formula	symmetry	theory	u_rms(Se) along a at 298 K [Å]	square root of the b-axis mean-square displacement of Se at 298 K [Å]	rms displacement of Se along c at 298 K [Å]
monoclinic Ca5MnSe6 (calcium manganese selenide)	#12	r2SCAN+rVV10	0.092	0.091	0.092